First-principles data

We ran r²SCAN+U on Na2UCl6 (P42/mnm) and found that its electron density-of-states effective mass is 15 m₀, its conduction band effective density of states N_c at 300 K is 1.4e+21 cm⁻³, its separation between the lowest conduction band and the next one of the same spin is 0.00 eV, its ΔE from CBM to opposite-spin CBM is 0.93 eV, its effective mass of a hole (m*_h) is 32 m₀ and its hole density-of-states effective mass is 14 m₀.
When Na2CaCdSb2 (Pmc21) is calculated with r²SCAN+rVV10, the electron density-of-states effective mass is 0.16 m₀, the conduction band effective density of states N_c at 300 K is 1.6e+18 cm⁻³, the energy offset of the second conduction band from the first is 0.32 eV, the effective mass of a hole (m*_h) is 0.41 m₀, the hole density-of-states effective mass is 1.2 m₀ and the valence-band effective DOS at 300 K is 3.2e+19 cm⁻³.
When C16H28MnN10O10 (P-1) is calculated with r²SCAN+rVV10, the electron density-of-states effective mass is 12 m₀, the conduction band effective density of states N_c at 300 K is 1.1e+21 cm⁻³, the separation between the lowest conduction band and the next one of the same spin is 0.03 eV, the ΔE from CBM to opposite-spin CBM is 0.00 eV, the hole density-of-states effective mass is 14 m₀ and the valence-band effective DOS at 300 K is 1.3e+21 cm⁻³.
When Sr2MgRhO6 (I4/m) is calculated with DFT-r2SCAN, the electron density-of-states effective mass is 1.2 m₀, the conduction band effective density of states N_c at 300 K is 3.4e+19 cm⁻³, the separation between the lowest conduction band and the next one of the same spin is 0.51 eV, the effective mass of a hole (m*_h) is 4.1 m₀, the hole density-of-states effective mass is 7.2 m₀ and the valence-band effective DOS at 300 K is 4.8e+20 cm⁻³.
When NaYCd2O4 (I4/mmm) is calculated with DFT-r2SCAN, the electron density-of-states effective mass is 0.23 m₀, the conduction band effective density of states N_c at 300 K is 2.7e+18 cm⁻³, the energy offset of the second conduction band from the first is 3.79 eV, the effective mass of a hole (m*_h) is 1.1 m₀, the hole density-of-states effective mass is 3.8 m₀ and the valence-band effective DOS at 300 K is 1.8e+20 cm⁻³.
When Na2IrAgH6 (P-3m1) is calculated with DFT-r2SCAN, the electron density-of-states effective mass is 1.2 m₀, the conduction band effective density of states N_c at 300 K is 3.1e+19 cm⁻³, the energy offset of the second conduction band from the first is 1.62 eV, the effective mass of a hole (m*_h) is 1.5 m₀, the hole density-of-states effective mass is 2.6 m₀ and the valence-band effective DOS at 300 K is 1.1e+20 cm⁻³.
We ran DFT-r2SCAN on LiSi2BO6 (Ibam) and found that its electron density-of-states effective mass is 0.57 m₀, its conduction band effective density of states N_c at 300 K is 1.1e+19 cm⁻³, its energy offset of the second conduction band from the first is 2.49 eV, its effective mass of a hole (m*_h) is 3.1 m₀, its hole density-of-states effective mass is 3.7 m₀ and its valence-band effective DOS at 300 K is 1.8e+20 cm⁻³.
When SrBiAlS4 (P21/m) is calculated with r²SCAN+rVV10, the electron density-of-states effective mass is 2.9 m₀, the conduction band effective density of states N_c at 300 K is 1.3e+20 cm⁻³, the energy offset of the second conduction band from the first is 0.07 eV, the effective mass of a hole (m*_h) is 1.2 m₀, the hole density-of-states effective mass is 1.6 m₀ and the valence-band effective DOS at 300 K is 4.8e+19 cm⁻³.
When Ba4PuS6 (R-3c) is calculated with r²SCAN+rVV10, the electron density-of-states effective mass is 19 m₀, the conduction band effective density of states N_c at 300 K is 2.1e+21 cm⁻³, the separation between the lowest conduction band and the next one of the same spin is 0.25 eV, the effective mass of a hole (m*_h) is 6.7 m₀, the hole density-of-states effective mass is 4.1 m₀ and the valence-band effective DOS at 300 K is 2.1e+20 cm⁻³.
We ran DFT-r2SCAN on Ca4N2Te (Cmcm) and found that its electron density-of-states effective mass is 0.59 m₀, its conduction band effective density of states N_c at 300 K is 1.1e+19 cm⁻³, its energy offset of the second conduction band from the first is 0.09 eV, its effective mass of a hole (m*_h) is 1.6 m₀, its hole density-of-states effective mass is 2.6 m₀ and its valence-band effective DOS at 300 K is 1e+20 cm⁻³.
When Cm(OH)2F (P21/m) is calculated with DFT-r2SCAN, the electron density-of-states effective mass is 0.54 m₀, the conduction band effective density of states N_c at 300 K is 1e+19 cm⁻³, the separation between the lowest conduction band and the next one of the same spin is 0.65 eV, the effective mass of a hole (m*_h) is 12 m₀, the hole density-of-states effective mass is 12 m₀ and the valence-band effective DOS at 300 K is 1e+21 cm⁻³.
When Ca2SiS4 (P21) is calculated with DFT-r2SCAN, the electron density-of-states effective mass is 0.85 m₀, the conduction band effective density of states N_c at 300 K is 2e+19 cm⁻³, the energy offset of the second conduction band from the first is 0.45 eV, the effective mass of a hole (m*_h) is 1.8 m₀, the hole density-of-states effective mass is 3.1 m₀ and the valence-band effective DOS at 300 K is 1.3e+20 cm⁻³.